1. TaNb4TiC3 in Cm: DFT-PBEsol atomic volume 13.6 Å3/atom
2. monoclinic DyCeTl2Se4 in P2/m, no. 10: r2SCAN+rVV10 atomic volume 29.7 Å3/atom
3. HfRu2IrB in P4/mmm: DFT-r2SCAN atomic volume 13.8 Å3/atom
4. Zr5N4 in I4/m: DFT-r2SCAN atomic volume 13.5 Å3/atom
5. orthorhombic ZnPd2Pt in Pmmm, no. 47: HISS (remark: doubtful: it relaxed to a cell whose proportions differ from the given one's by over 8%) atomic volume 14.6 Å3/atom
6. tetragonal NbP in I4_1md, no. 109: DFT-r2SCAN atomic volume 16.0 Å3/atom
7. orthorhombic MgCaGe3 in Pmn2_1, no. 31: PET-MAD-S 1.6 (machine-learned potential) atomic volume 24.6 Å3/atom
8. trigonal AlY2F9 in P-3m1, no. 164: DFT-r2SCAN atomic volume 17.2 Å3/atom
9. SrScAs in P4/nmm: WC (remark: doubtful: it relaxed to a cell whose proportions differ from the given one's by over 8%) atomic volume 27.1 Å3/atom
10. rhombohedral Co3Fe3Mn in R3m, no. 160: MACE-MPA-0 (machine-learned potential) atomic volume 11.2 Å3/atom
11. Li3Zn2Be8B3O16 in P-4: DFT-r2SCAN atomic volume 7.5 Å3/atom
12. cubic CuRh2Nb in Fm-3m, no. 225: r2SCAN+D3(BJ) atomic volume 14.0 Å3/atom